Computed values

As1 Ge2 In1 [I-42d], start: HSE06 by G0W0@HSE06 with spin-orbit coupling => margin of the class by G0W0 0.10 eV, inversion energy by G0W0 (negative if inverted) -0.10 eV, lasting inversion energy by G0W0 -0.10 eV